First-principles data

Within hybrid DFT (HSE06), Cr1 N1 O5 Ta2 (No. 1) is found to have a largest magnitude of the magnetisation integrated over one Cr-centred atomic sphere of 2.47 μB.